Computed values

Task: estimate the HSE result for the (010) surface plane of I2O4Pb3Te [Amm2] (5.7 Å thick layer).
Answer: mean nearest-neighbour distance 2.276 Å, film thickness (nucleus to nucleus) 7.036 Å and minimum atomic pair distance r_min 1.861 Å